Calculated properties

a-Si19.5Sr10.3B8.4O61.8 by r²SCAN+rVV10 (remark: a learned potential made the glass) → bond length (mean) 1.969 Å, per-atom formation energy -2.996 eV/atom